Ba₂AgGa₂ (space group C2/m) / r2SCAN meta-GGA / L* (CIELAB colour) 76 / color coordinate a* 0.00 / CIELAB b* 13 / C*ab 13
Hf4NiIr3 (space group I4/mmm) / r2SCAN meta-GGA / L* (CIELAB colour) 72 / color coordinate a* 4 / CIELAB b* 9 / C*ab 10
Fe₂CoInN (space group P4/mmm) / r2SCAN meta-GGA / L* (CIELAB colour) 73 / color coordinate a* 2 / CIELAB b* -2 / C*ab 3
Ca₅PtAu₄ (space group P4/mmm) / r2SCAN meta-GGA / L* (CIELAB colour) 78 / color coordinate a* 1 / CIELAB b* 3 / C*ab 3
V₃Cr₃Si₂ (space group R32) / r2SCAN meta-GGA / L* (CIELAB colour) 83 / color coordinate a* 2 / CIELAB b* 0.00 / C*ab 2
BaMgPd (space group Pnma) / r2SCAN meta-GGA / L* (CIELAB colour) 74 / color coordinate a* 7 / CIELAB b* 0.00 / C*ab 7
YNiIn₂ (space group Cmcm) / r2SCAN meta-GGA / L* (CIELAB colour) 77 / color coordinate a* 0.00 / CIELAB b* 6 / C*ab 6
Ta3Be2 (space group P4/mbm) / r2SCAN meta-GGA / L* (CIELAB colour) 72 / color coordinate a* 7 / CIELAB b* 2 / C*ab 8
Sr₂Pt₃AuGe₄ (space group P-4m2) / r2SCAN meta-GGA / L* (CIELAB colour) 81 / color coordinate a* 3 / CIELAB b* 6 / C*ab 7
PdPtAuZn (space group F-43m) / r2SCAN meta-GGA / L* (CIELAB colour) 81 / color coordinate a* -1 / CIELAB b* 3 / C*ab 3
TiMnPt₂Ga₂ (space group P-3m1) / r2SCAN meta-GGA / L* (CIELAB colour) 76 / color coordinate a* 2 / CIELAB b* 5 / C*ab 5
WMnAl₂ (space group P4mm) / r2SCAN meta-GGA / L* (CIELAB colour) 79 / color coordinate a* 0.00 / CIELAB b* -2 / C*ab 2
ScMgIrZn (space group F-43m) / r2SCAN meta-GGA / L* (CIELAB colour) 69 / color coordinate a* 10 / CIELAB b* -7 / C*ab 12
SrTaO3 (space group P4/mbm) / r2SCAN meta-GGA / L* (CIELAB colour) 61 / color coordinate a* 39 / CIELAB b* 51 / C*ab 64
Sc₂Mo₂C₃ (space group C2/m) / r2SCAN meta-GGA / L* (CIELAB colour) 75 / color coordinate a* -1 / CIELAB b* 3 / C*ab 3
Mg₄Ag₁₅Al (space group P4/mmm) / r2SCAN meta-GGA / L* (CIELAB colour) 91 / color coordinate a* 8 / CIELAB b* 20 / C*ab 21
Nb₃Si₂ (space group P4/mbm) / r2SCAN meta-GGA / L* (CIELAB colour) 77 / color coordinate a* 2 / CIELAB b* 4 / C*ab 5
La₂Rh₄Ga₃Al (space group P-4m2) / r2SCAN meta-GGA / L* (CIELAB colour) 79 / color coordinate a* -3 / CIELAB b* 0.00 / C*ab 3
CaLaRh (space group R-3m) / r2SCAN+rVV10 / L* (CIELAB colour) 75 / color coordinate a* 0.00 / CIELAB b* 1 / C*ab 1
ZrTa₂Mn₃ (space group P4/mmm) / r2SCAN meta-GGA / L* (CIELAB colour) 80 / color coordinate a* -1 / CIELAB b* -1 / C*ab 1
La6AsP2S3 (space group C2/m) / r2SCAN+rVV10 / L* (CIELAB colour) 54 / color coordinate a* -10 / CIELAB b* -10 / C*ab 14
ScMg₂Pd₂Zn (space group Pmc2₁) / r2SCAN meta-GGA / L* (CIELAB colour) 84 / color coordinate a* 0.00 / CIELAB b* 8 / C*ab 8
HfTa₆Sn₆ (space group P6/mmm) / r2SCAN meta-GGA / L* (CIELAB colour) 76 / color coordinate a* 1 / CIELAB b* 2 / C*ab 3
VGaAl2 (space group I-4m2) / r2SCAN meta-GGA / L* (CIELAB colour) 78 / color coordinate a* 0.00 / CIELAB b* -2 / C*ab 2